1. Na5InSe4 [C2/c]: r2SCAN ΔEf -1.16 eV atom⁻¹
2. thallium(III) sulfide [Cmc2_1]: r2SCAN+rVV10 ΔEf -0.25 eV atom⁻¹
3. TlCu2VS4 [Ama2]: r2SCAN+rVV10 mass density 4.98 g/cm3, cohesive energy 4.19 eV atom⁻¹
4. monoclinic sodium manganese dioxide: r2SCAN+rVV10 ΔEf -2.11 eV atom⁻¹